Computed values

According to BLYP, ScYS3 (R3c) has a volume of the unit cell (hexagonal axes, 30 atoms) of 723.2 Å³. According to r2SCAN+U, Cu$_3$TlO$_2$ (F$\bar{4}$3m, No. 216) has a volume of the unit cell (Z = 16) of 1745 Å³.